First-principles data

Calculations on GeAsTe (Pnna) (temperature: 900, bands: hse06, carriers: electrons, doping: 19) with AMSET without the carriers' screening of phonons (r2SCAN's bands fitted to HSE06's, with spin-orbit coupling) yield a ratio of POP to total scattering rate for electrons in the pristine crystal at T = 900 K of 83 %, an inverse electron lifetime due to polar phonons in the impurity-free crystal at 900 K of 160.0 per ps, an electrical conductivity at an electron concentration of 10¹⁹ cm⁻³ and 900 K (AMSET) of 11 S/cm and a Seebeck coefficient calculated with AMSET at 900 K and an electron concentration of 10¹⁹ cm⁻³ of -476 μV K⁻¹.